Computed values

At the r2SCAN+U level, triclinic Na7Fe3O8 (P-1, triclinic) shows a gap slope with pressure of 32.6 meV/GPa, a calculated gap slope with log volume of -1.90 eV, a calculated least direct gap slope with log volume of -1.90 eV, a log moment slope with log volume of 0.03 and a hydrostatic bulk modulus of 58.0 GPa.

At the r²SCAN level, cubic Sc2HgTl (Fm-3m, cubic) shows a reflectance (450 nm) of 53 %, a reflectance (550 nm) of 51 %, a reflectance (633 nm) of 51 % and a reflectance (650 nm) of 50 %.

At the r2SCAN+U level, CoCrV4O12 (P1) shows a field gradient Vzz (Co) of -8.49 ×10²¹ V/m², a field gradient's asymmetry (Co) of 0.79, a quadrupole coupling size (Co) of 86.2 MHz, a highest NQR line (Co) of 17.2 MHz, a field gradient Vzz (Cr) of -3.82 ×10²¹ V/m² and a field gradient's asymmetry (Cr) of 0.13.

At the r²SCAN level, monoclinic ordered In0.75Al0.25P (Pm, monoclinic) shows a lowest optical phonon at the zone centre (negative if imaginary) of 55.63 cm⁻¹.

At the r²SCAN level, triclinic Ba4Bi2O9 (P-1, triclinic) shows a density of 7.02 g/cm³, an energy above competing phases of -12 meV/atom and a cohesive energy of 4.70 eV/atom.

At the optB88-vdW level, TaPt2 (Cmcm) (-1.5% uniaxial strain along [100]) shows a calculated band gap of 0.00 eV.

At the r²SCAN level, hexagonal WCoP2 (P6_3/mmc, hexagonal) shows a superconducting gap of 0.15 meV, a gap spread of 61 %, a London penetration depth of 53 nm, a coherence length of 450 nm, a Sommerfeld coefficient with phonon enhancement of 6.6 mJ/(K² mol of formula units) and a states of both spins at Fermi level of 0.48 per eV per atom.

At the r²SCAN level, Ni2HfGa (Fm-3m) shows a plasma energy of 4.4 eV, a root mean square Fermi speed of 0.39 ×10⁶ m/s, a states of both spins at Fermi level of 0.68 per eV per atom, an electron phonon coupling lambda of 0.91, a transport electron phonon coupling of 1.01 and a phonon energy below which half of the transport coupling lies of 7.3 meV.